DFT results

Compound, Symmetry, Theory, Result
lead cadmium selenide (PbCdSe2), R3m, vdW-DF2, "unit cell volume (hexagonal axes, 24 atoms) 894.7 Å³"
Pm6BiO12, R-3, DFT-r2SCAN, "unit cell volume (hexagonal axes, 57 atoms) 872.1 Å³"